| Formula | Symmetry | Case | measured | Method | Remark | Total (electronic + ionic) dielectric constant |
|---|---|---|---|---|---|---|
| SrGe4O9 | P321 | - | - | DFT (r2SCAN) | - | 12 |
| CaIn2O4 | Fd-3m | - | - | DFT-PBEsol | - | 10 |
| AgF6Rb2Rh | Fm-3m | - | - | r2SCAN+D3(BJ) | - | 7 |
| BiS4Tl2Y | P2/m | - | - | DFT-PBEsol | doubtful | 41 |
| C6H4MoN6O8Zn2 | I-42m | - | - | r2SCAN and r2SCAN+rVV10 | - | 4 |
| Ba2BrCClN2 | Cm | - | - | SG4 | - | 8 |
| Ba3Br2Cl4 | Amm2 | - | - | DFT-PBEsol | - | 13 |
| CePO4 | P21/c | - | static permittivity 11.6 (ceramic, at microwave frequency) | r2SCAN+U and HSE06 | - | 12 |
| Sr2FeO3F | P4/nmm | - | - | r2SCAN+U and HSE06 | - | 18 |
| BaBO3 | P1 | at 4.5 GPa | - | DFT-PBEsol | - | 9 |
| BiGaO2S | P4mm | - | - | DFT (r2SCAN) | - | 29 |
| Bi2LuNaO6 | R3 | - | - | r2SCAN+D3(BJ)-ATM | doubtful | 21 |
| Rh2O3(II)-type In2O3 | - | +1.5% biaxial strain in the (001) plane | - | DFT-PBEsol | doubtful | 16 |
| beta-Li3O4Ta | - | - | - | DFT (r2SCAN) | - | 17 |
| MnO3S | R-3 | - | - | r2SCAN+U and HSE06 | - | 8 |
| Mg3N2 | R-3c | - | - | r2SCAN+D4 | - | 12 |